Calculated properties

[PET-OMAD-S+D3(BJ) (machine-learned potential)] As2GePb in R3m: unit cell volume (hexagonal axes) = 336.0 Å³, number of atoms in the cell = 12
[r2SCAN meta-GGA] antifluorite potassium selenide: conventional cell volume (12 atoms) = 453.7 Å³
[r2SCAN meta-GGA] Li2PdY3 in P4/mmm: unit cell volume = 145.5 Å³, number of atoms in the cell = 6, volume per atom = 24.25 Å³
[DFT (PBEsol)] RbSScSe in R3m: unit-cell volume (hexagonal axes) = 300.8 Å³, number of atoms in the cell = 12, volume per atom = 25.06 Å³
[PET-MAD-S 1.6 (machine-learned potential)] ordered Al0.75Ga0.25O in P1: cell volume = 117.8 Å³, number of atoms in the cell = 8
[r2SCAN meta-GGA] FO4Ti3 in C2/m: unit cell volume (32 atoms) = 360.3 Å³, volume per atom = 11.26 Å³
[DFT (PBEsol)] LuCr2Ga2 in I4/mmm: cell volume V (10 atoms) = 161.0 Å³
[PET-MAD-S 1.6+D3(BJ) (machine-learned potential)] AgCl6CsKSb in F-43m: conventional cell volume = 1184 Å³, number of formula units Z = 4
[DFT (PBEsol)] AsCuRb5Sb in R3m: unit cell volume (hexagonal axes) = 869.0 Å³, number of formula units Z = 3
[r2SCAN meta-GGA] Ge3Y in Cmcm: conventional cell volume (Z = 4) = 331.2 Å³
[r2SCAN+D4] Hg3N2O4 in P3m1: cell volume = 137.0 Å³, number of formula units Z = 1
[r2SCAN meta-GGA] Cu2GeMg2 in C2/c: cell volume = 318.0 Å³, number of atoms in the cell = 20, volume per atom = 15.90 Å³
[DFT (PBEsol)] AuCs5O2Se in P4/mmm: unit cell volume = 326.6 Å³, number of formula units Z = 1
[DFT (PBEsol)] AgInSTe in I212121: unit cell volume = 448.6 Å³, number of atoms in the cell = 16
[r2SCAN+D3(BJ)] OsY in P63/mmc: cell volume = 92.79 Å³, number of atoms in the cell = 4, volume per atom = 23.20 Å³
[r2SCAN+rVV10] Mo4S6Se4Ta in P3m1: unit cell volume = 287.8 Å³, number of atoms in the cell = 15
[MACE-MPA-0 (machine-learned potential)] Ge2Si2Ti3Zr in Pm: cell volume (8 atoms) = 129.2 Å³
[r2SCAN+U] NaMoSiO5 in C2/c: unit cell volume = 381.1 Å³, number of formula units Z = 4
[DFT (PBEsol)] Li2InAlS2Se2 in P1: cell volume V = 180.6 Å³, number of atoms in the cell = 8
[r2SCAN+U] CaO7Si2V in C2: unit-cell volume (22 atoms) = 246.8 Å³
[r2SCAN meta-GGA] BiGePd in C2/m: unit-cell volume = 268.6 Å³, number of formula units Z = 4
[DFT (PBEsol)] Mg3OSn in Pm-3m: unit cell volume (Z = 1) = 81.92 Å³
[r2SCAN meta-GGA] Cr4N in Cmmm: cell volume (Z = 2) = 103.1 Å³
[r2SCAN meta-GGA] CaMg2NBi in P4/mmm: conventional cell volume = 95.79 Å³, number of formula units Z = 1
[r2SCAN+rVV10] Br2H4InN in P-42m: conventional cell volume = 124.4 Å³, number of atoms in the cell = 8
[r2SCAN meta-GGA] MnO2Zn in Pna21: unit cell volume (Z = 4) = 198.4 Å³
[r2SCAN+rVV10] BiHg2Te4 in P-3m1: cell volume = 246.5 Å³, number of atoms in the cell = 7, volume per atom = 35.21 Å³
[r2SCAN+rVV10] niobium metal: unit-cell volume = 36.31 Å³, number of atoms in the cell = 2
[PET-MAD-S 1.6 (machine-learned potential)] ordered Sn0.5Si0.125Ge0.375 in Pmm2: conventional cell volume = 227.3 Å³, number of atoms in the cell = 8, volume per atom = 28.42 Å³
[r2SCAN meta-GGA] Cd3Pb in Pm-3m: volume of the conventional unit cell = 98.32 Å³, number of formula units Z = 1
[PBE+D3(BJ)] AlB3P4 in P-43m: cell volume V = 110.6 Å³, number of atoms in the cell = 8
[r2SCAN meta-GGA] RbLiHgF6 in P312: unit cell volume = 155.4 Å³, number of formula units Z = 1